formula & theory & remark & result \\
\hline
a-B$_{61}$Si$_{24}$H$_{15}$ (1.886 g/cc) & r2SCAN+rVV10 & a learned potential made the glass & Young's modulus 117.262 GPa; mean coordination 5.362; mean bond length 1.907 Å; formation energy 0.199 eV/atom; pressure -1.673 GPa \\
a-C$_{63}$Si$_{21}$N$_{16}$ (2.196 g/cc) & r2SCAN+rVV10 & a learned potential made the glass & Young's modulus 181 GPa; mean coordination 3.20; mean bond length 1.635 Å; formation energy 0.215 eV/atom; pressure -3.5 GPa \\
a-Si$_{50}$H$_{33}$N$_{17}$ (1.855 g/cc) & r2SCAN+rVV10 & a learned potential made the glass & Young's modulus 59.753 GPa; mean bond length 2.103 Å; formation energy -0.181 eV/atom; pressure -0.897 GPa \\
amorphous B43H24N22C11 at 2.698 g/cm³ & r2SCAN+rVV10 & a learned potential made the glass & Young's modulus 419.647 GPa; mean coordination 4.146; mean bond length 1.591 Å; formation energy -0.232 eV/atom; pressure 22.191 GPa \\
a-B$_{54}$C$_{33}$N$_{13}$ (2.160 g/cc) & r2SCAN+rVV10 & a learned potential made the glass & Young's modulus 231.999 GPa; mean coordination 3.603; mean bond length 1.587 Å; formation energy 0.023 eV/atom; pressure -3.903 GPa \\
a-B$_{68}$C$_{32}$ (1.972 g/cc) & r2SCAN+rVV10 & a learned potential made the glass & Young's modulus 223.872 GPa; mean coordination 4.350; mean bond length 1.688 Å; formation energy 0.362 eV/atom; pressure -5.287 GPa \\
amorphous C95H5 at 3.457 g/cm³ & r2SCAN+rVV10 & a learned potential made the glass & Young's modulus 994.394 GPa; mean coordination 3.907; mean bond length 1.513 Å; formation energy 0.565 eV/atom; pressure 32.347 GPa \\